With PBEsol, we obtain for the (100) surface plane of USbTe (P4/nmm) (4.2 Å film) a mean NN distance of 2.991 angstrom, a geometric slab thickness excluding atomic radii of 3.742 angstrom and a minimum distance between any two atoms of 2.939 angstrom. Calculations on Ca<sub>3</sub>Rb<sub>4</sub>H<sub>10</sub> (I4/mmm) with r²SCAN yield a single-axis rms displacement u<sub>rms</sub> (Rb, 298 K) of 0.154 angstrom, a single-axis rms displacement u<sub>rms</sub> (Ca, 298 K) of 0.108 angstrom and a single-axis rms displacement u<sub>rms</sub> (H, 298 K) of 0.210 angstrom. With r²SCAN, we obtain for GaCu<sub>2</sub>TbSr<sub>2</sub>O<sub>7</sub> (Ima2) (at 600 K) a median phonon mean free path for heat conduction of 4.6 nm, a median heat-carrier speed of 2.6 km s⁻¹ and a τ<sub>median</sub> of heat-conducting phonons of 2.1 ps. Calculations on Ge<sub>3</sub>Sn<sub>6</sub>C (R3m) with PBEsol yield a frequency of the lowest Γ-point optical mode (negative values denote imaginary frequencies) of 26.00 cm-1. Calculations on ordered Zn<sub>0.25</sub>Cd<sub>0.5</sub>Hg<sub>0.25</sub>Se (Pmm2) with PBEsol yield a frequency of the lowest Γ-point optical mode (negative values denote imaginary frequencies) of 24.78 cm-1, an average κ<sub>L</sub> at 300 K of 1.975 W/(m·K) and an average κ<sub>L</sub> at 300 K (isotopically pure) of 1.991 W/(m·K). Calculations on Ta2Co3Ru3 (Pmmm) with r²SCAN yield a normalized volume derivative of the magnetic moment, (V/M)(dM/dV) of 2.92 and a bulk modulus of 228 GPa. With HSE06, we obtain for K<sub>2</sub>Cu<sub>3</sub>Se<sub>4</sub>O<sub>12</sub> (P-1) a maximum magnitude of the atomic-sphere moment μ(Cu) of 0.77 μB and a maximum magnitude of the atomic-sphere moment μ(O) of 0.11 μB. Calculations on BiCa<sub>2</sub>TlCl<sub>8</sub> (P2/m) with r2SCAN+rVV10 yield an energy above the convex hull of 69 meV atom⁻¹, an E<sub>coh</sub> per atom of 3.62 eV/atom, a mass per unit volume of 3.62 g/cm³ and a formation energy per atom including spin-orbit coupling of -1.913 eV/atom.